Computed values

orthorhombic mercurous sulfate (Hg$_2$SO$_4$) (space group #67) | r²SCAN+rVV10 | volume of the unit cell (28 atoms) 458.6 Å³
cubic WBa$_3$S$_6$ (space group #225) | PET-MAD-S 1.6 (machine-learned potential) | unit cell volume 1158 Å³ | number of formula units Z 4 | volume per atom 28.94 Å³
orthorhombic Cu$_3$CrTe$_2$Se$_2$ (space group #35) | HISS | cell volume (16 atoms) 397.4 Å³
CsLaSiS4 (space group P212121) | HSEsol | unit cell volume 779.2 Å³ | number of formula units Z 4 | volume per atom 27.83 Å³
SiSn (space group I-4) | PBEsol | unit cell volume (20 atoms) 531.6 Å³
Ge3Pb2C3 (space group P3m1) | PBEsol | unit cell volume (8 atoms) 135.4 Å³
orthorhombic WVO$_5$ (space group #31) | MACE-MPA-0 (machine-learned potential) | unit cell volume (14 atoms) 189.3 Å³
orthorhombic Cu$_4$V$_3$Ta (space group #25) | r²SCAN | conventional cell volume (8 atoms) 105.3 Å³
α-vanadium pentoxide | PET-OMat-S+D3(BJ) (machine-learned potential) | unit cell volume (14 atoms) 181.4 Å³
orthorhombic PbGe$_3$Si (space group #44) | PET-OMAD-S (machine-learned potential) | cell volume V 507.5 Å³ | number of formula units Z 4 | volume per atom 25.37 Å³
BeSi4O9 (space group C2) | HSE06 | cell volume V (56 atoms) 679.3 Å³
monoclinic silica (SiO$_2$) (space group #14) | CHGNet 0.3.0+D3(BJ) (machine-learned potential) | unit cell volume (Z = 24) 1141 Å³ | volume per atom 15.85 Å³
orthorhombic Cu$_7$Cs$_8$Br$_{16}$ (space group #71) | r²SCAN | cell volume 2424 Å³ | number of atoms in the cell 62
Al2InGaO6 (space group #187) | PBE | unit cell volume (10 atoms) 111.9 Å³
orthorhombic CuPtBa$_2$P$_2$ (space group #25) | PBEsol | unit cell volume (Z = 1) 137.3 Å³
monoclinic cadmium aluminum selenide (CdAl$_2$Se$_4$) (space group #5) | PBEsol | conventional cell volume (14 atoms) 354.2 Å³
cubic lanthanum sesquicarbide (La$_2$C$_3$) (space group #220) | PET-MAD-S 1.6 (machine-learned potential) | unit cell volume (40 atoms) 680.5 Å³
double perovskite BiNaCs$_2$Br$_6$ | HSEsol | volume of the unit cell 1471 Å³ | number of formula units Z 4
tetragonal molybdenum monoarsenide (MoAs) (space group #109) | PET-MAD-S 1.6 (machine-learned potential) | volume of the unit cell 129.9 Å³ | number of atoms in the cell 8
rhombohedral Bi$_2$Sr$_3$Se$_4$Te$_2$ (space group #166) | r²SCAN+D4 | cell volume V (hexagonal axes) 1055 Å³ | number of atoms in the cell 33
B2 RhSc | revTPSS | conventional cell volume 32.64 Å³ | number of atoms in the cell 2
cubic RuCaSrBaO$_6$ (space group #216) | MACE-MPA-0 (machine-learned potential) (remark: not the ground state) | unit-cell volume (40 atoms) 585.4 Å³
monoclinic Ca$_5$As$_4$P$_4$ (space group #12) | r²SCAN | cell volume V (26 atoms) 621.0 Å³
rutile-type tungsten dioxide | r²SCAN | cell volume V (Z = 2) 65.95 Å³ | volume per atom 10.99 Å³
monoclinic Sn$_3$InNi$_3$ (space group #8) | PBEsol | unit cell volume (14 atoms) 244.6 Å³
YZrTaO6 (space group P42nm) | SevenNet-l3i5 (machine-learned potential) | volume of the conventional unit cell 242.0 Å³ | number of formula units Z 2
rhombohedral Pb$_5$Mg$_2$Se$_2$Te$_5$ (space group #160) | PET-OMat-S (machine-learned potential) | cell volume V (hexagonal axes) 1710 Å³ | number of atoms in the cell 42
tetragonal PtMn$_3$F$_8$ (space group #111) | PBEsol | volume of the conventional unit cell 145.3 Å³ | number of formula units Z 1
dhcp palladium (space group #194) | EAM (force field) | volume of the conventional unit cell (4 atoms) 58.82 Å³ | volume per atom 14.71 Å³
trigonal TaTiLaO$_6$ (space group #163) | PET-OMAD-S (machine-learned potential) | unit cell volume (18 atoms) 243.8 Å³ | volume per atom 13.55 Å³
rhombohedral V$_2$MgBa$_2$O$_8$ (space group #166) | PBEsol | unit-cell volume (hexagonal axes) 557.8 Å³ | number of atoms in the cell 39 | volume per atom 14.30 Å³
tetragonal SrBa$_2$Sb$_2$ (space group #127) | r²SCAN+rVV10 | volume of the conventional unit cell (10 atoms) 398.4 Å³ | volume per atom 39.84 Å³